Calculated properties

Formula  Space group  Theory  Result
In<sub>2</sub>GaAl<sub>4</sub>As<sub>7</sub>  Imm2  PET-OMAD-S (machine-learned potential)  volume of the unit cell 679.6 Å³; number of atoms in the cell 28
C40 TaSi<sub>2</sub>  -  DFT (r2SCAN)  cell volume 129.9 Å³; number of formula units Z 3
full-Heusler Ba<sub>2</sub>AuSb  -  r2SCAN+rVV10  conventional cell volume 551.0 Å³; number of formula units Z 4; volume per atom 34.44 Å³
BaLaFeO4  I4mm  r2SCAN+U  cell volume 202.4 Å³; number of atoms in the cell 14; volume per atom 14.46 Å³
NiSi  Pmmn  DFT (r2SCAN)  volume of the unit cell 45.22 Å³; number of atoms in the cell 4
Hg2Ge2PAs3  C2  DFT (PBEsol)  volume of the unit cell (32 atoms) 781.4 Å³
Mn<sub>5</sub>CoPd<sub>3</sub>Pt  P4mm  DFT (r2SCAN)  unit cell volume 144.3 Å³; number of atoms in the cell 10
InGeF<sub>6</sub>  R-3  r2SCAN+rVV10  volume of the conventional unit cell (hexagonal axes, 24 atoms) 321.6 Å³
LiLu<sub>4</sub>InS<sub>8</sub>  F-43m  PET-OMat-S (machine-learned potential)  cell volume V (Z = 4) 1344 Å³
Na<sub>2</sub>MoOCl<sub>5</sub>  I4mm  PET-OMat-S (machine-learned potential)  cell volume (Z = 2) 544.4 Å³
CaPbSe2  P4/mmm  vdW-DF-cx  unit cell volume (4 atoms) 111.6 Å³
La<sub>8</sub>Fe<sub>4</sub>Ti<sub>4</sub>GeAsP<sub>2</sub>N<sub>12</sub>  Pm  DFT (r2SCAN)  conventional cell volume 505.6 Å³; number of formula units Z 1
Hf<sub>3</sub>Se  Cmcm  optPBE-vdW  conventional cell volume (Z = 4) 326.5 Å³
Cd<sub>3</sub>TeS<sub>2</sub>  Cmc2<sub>1</sub>  Stillinger-Weber (force field)  unit-cell volume 661.8 Å³; number of atoms in the cell 24
ZnMnO<sub>3</sub>  R-3  r2SCAN+U+rVV10  cell volume (hexagonal axes) 290.4 Å³; number of atoms in the cell 30
Sr3AsSb  Pmmn  DFT-LDA  unit cell volume 333.0 Å³; number of atoms in the cell 10
Rb3K2AgBiSb  R3m  mBEEF  unit cell volume (hexagonal axes) 990.6 Å³; number of atoms in the cell 24
Zn<sub>3</sub>SiGe<sub>2</sub>P<sub>6</sub>  C2  DFT (r2SCAN)  cell volume (24 atoms) 468.5 Å³
PbSnTe2  P4/mmm  DFT (r2SCAN)  unit cell volume 134.7 Å³; number of atoms in the cell 4
HfNi<sub>3</sub>H<sub>4</sub>  Pmn2<sub>1</sub>  DFT (r2SCAN)  unit cell volume (16 atoms) 122.2 Å³
TaW<sub>5</sub>Mo<sub>4</sub>  P4/mmm  PET-OMAD-S (machine-learned potential)  cell volume V (Z = 1) 157.1 Å³
Al<sub>2</sub>VO<sub>5</sub>  Cmcm  hybrid DFT (HSE06)  cell volume 319.4 Å³; number of formula units Z 4; volume per atom 9.980 Å³
In<sub>6</sub>AlP<sub>5</sub>Sb<sub>2</sub>  R3m  DFT (r2SCAN)  unit cell volume (hexagonal axes) 1153 Å³; number of formula units Z 3
FeInGaF<sub>6</sub>  C2  r2SCAN+U  cell volume V (18 atoms) 293.0 Å³